First-principles data

compound, symmetry, functional, remark, effective mass of electrons [m0]
Cs4Co2Se3SF2, Cm, r2SCAN, doubtful, 1.16